Q: What does r²SCAN give for SrMgGa$_{2}$Al (I$\bar{4}$m2)?
A: The absorption of a small sphere in water (400 to 700 nm) is 13 μm²/μm³ and the absorption of a small sphere in water (700 to 1350 nm) is 5.4 μm²/μm³.

Q: What does r²SCAN give for Pt2NiAl (Cmmm)?
A: The absorption of a small sphere in water (400 to 700 nm) is 15 μm²/μm³ and the absorption of a small sphere in water (700 to 1350 nm) is 4.5 μm²/μm³.

Q: What does r²SCAN give for Ra$_{2}$ZnReO$_{6}$ (Fm$\bar{3}$m)?
A: The absorption of a small sphere in water (400 to 700 nm) is 1.3 μm²/μm³ and the absorption of a small sphere in water (700 to 1350 nm) is 0.22 μm²/μm³.

Task: estimate the r²SCAN result for BaSrGaAl (Amm2).
Answer: absorption of a small sphere in water (400 to 700 nm) 22 μm²/μm³ and absorption of a small sphere in water (700 to 1350 nm) 8.2 μm²/μm³

Q: What does r²SCAN give for Mg$_{2}$NiCu (P4/mmm)?
A: The absorption of a small sphere in water (400 to 700 nm) is 17 μm²/μm³ and the absorption of a small sphere in water (700 to 1350 nm) is 3.9 μm²/μm³.

Task: estimate the r²SCAN result for ordered Ta$_{0.5}$Nb$_{0.5}$Al$_{3}$ (P4/mmm).
Answer: absorption of a small sphere in water (400 to 700 nm) 5.9 μm²/μm³ and absorption of a small sphere in water (700 to 1350 nm) 1.7 μm²/μm³

Task: estimate the r²SCAN result for MgNi2P (Pnma).
Answer: absorption of a small sphere in water (400 to 700 nm) 18 μm²/μm³ and absorption of a small sphere in water (700 to 1350 nm) 5.8 μm²/μm³

Task: estimate the r²SCAN result for SrAu$_{2}$In (R$\bar{3}$m).
Answer: absorption of a small sphere in water (400 to 700 nm) 33 μm²/μm³ and absorption of a small sphere in water (700 to 1350 nm) 5.3 μm²/μm³

Task: estimate the r²SCAN result for PdAuZnGa (F$\bar{4}$3m).
Answer: absorption of a small sphere in water (400 to 700 nm) 28 μm²/μm³ and absorption of a small sphere in water (700 to 1350 nm) 1.3 μm²/μm³

Q: What does r²SCAN give for SrNiPdGa (R3m)?
A: The absorption of a small sphere in water (400 to 700 nm) is 25 μm²/μm³ and the absorption of a small sphere in water (700 to 1350 nm) is 6.1 μm²/μm³.

Task: estimate the r²SCAN result for HfTiMnRh (F$\bar{4}$3m).
Answer: absorption of a small sphere in water (400 to 700 nm) 9.1 μm²/μm³ and absorption of a small sphere in water (700 to 1350 nm) 3.5 μm²/μm³

Task: estimate the r²SCAN result for Y$_{2}$MnRu$_{3}$ (R$\bar{3}$m).
Answer: absorption of a small sphere in water (400 to 700 nm) 13 μm²/μm³ and absorption of a small sphere in water (700 to 1350 nm) 3.2 μm²/μm³

Q: What does r²SCAN+rVV10 give for La$_{4}$GeBiTe$_{2}$ (P2/m)?
A: The absorption of a small sphere in water (400 to 700 nm) is 12 μm²/μm³ and the absorption of a small sphere in water (700 to 1350 nm) is 4.8 μm²/μm³.

Q: What does r²SCAN give for Zr$_{5}$Sb$_{3}$As (P6$_{3}$/mcm)?
A: The absorption of a small sphere in water (400 to 700 nm) is 17 μm²/μm³ and the absorption of a small sphere in water (700 to 1350 nm) is 4.2 μm²/μm³.

Q: What does r²SCAN give for Ca$_{2}$Rh$_{4}$InAs$_{3}$ (P$\bar{4}$m2)?
A: The absorption of a small sphere in water (400 to 700 nm) is 24 μm²/μm³ and the absorption of a small sphere in water (700 to 1350 nm) is 5.6 μm²/μm³.

Q: What does r²SCAN give for Hf$_{5}$NbRh$_{4}$ (P4/mmm)?
A: The absorption of a small sphere in water (400 to 700 nm) is 19 μm²/μm³ and the absorption of a small sphere in water (700 to 1350 nm) is 4.7 μm²/μm³.

Q: What does r²SCAN give for Y$_{2}$Cu$_{3}$AuGa$_{4}$ (P$\bar{4}$m2)?
A: The absorption of a small sphere in water (400 to 700 nm) is 24 μm²/μm³ and the absorption of a small sphere in water (700 to 1350 nm) is 4.7 μm²/μm³.

Q: What does r²SCAN give for LaPtAu (Pmma)?
A: The absorption of a small sphere in water (400 to 700 nm) is 15 μm²/μm³ and the absorption of a small sphere in water (700 to 1350 nm) is 6.4 μm²/μm³.

Q: What does r²SCAN give for RuIr$_{2}$ (Immm)?
A: The absorption of a small sphere in water (400 to 700 nm) is 6.4 μm²/μm³ and the absorption of a small sphere in water (700 to 1350 nm) is 2.0 μm²/μm³.

Task: estimate the r²SCAN result for ThV$_{2}$Si$_{2}$C (P4/mmm).
Answer: absorption of a small sphere in water (400 to 700 nm) 12 μm²/μm³ and absorption of a small sphere in water (700 to 1350 nm) 5.7 μm²/μm³

Task: estimate the r²SCAN result for Y$_{2}$MgRh$_{5}$Si$_{2}$ (P4/mbm).
Answer: absorption of a small sphere in water (400 to 700 nm) 21 μm²/μm³ and absorption of a small sphere in water (700 to 1350 nm) 4.9 μm²/μm³

Q: What does r²SCAN give for FeNi$_{5}$Pd$_{2}$ (I4/mmm)?
A: The absorption of a small sphere in water (400 to 700 nm) is 14 μm²/μm³ and the absorption of a small sphere in water (700 to 1350 nm) is 3.0 μm²/μm³.

Q: What does r²SCAN give for Ca$_{2}$AuP (Amm2)?
A: The absorption of a small sphere in water (400 to 700 nm) is 9.2 μm²/μm³ and the absorption of a small sphere in water (700 to 1350 nm) is 4.2 μm²/μm³.

Q: What does r²SCAN+rVV10 give for La3ZnN (P4/mbm)?
A: The absorption of a small sphere in water (400 to 700 nm) is 27 μm²/μm³ and the absorption of a small sphere in water (700 to 1350 nm) is 6.6 μm²/μm³.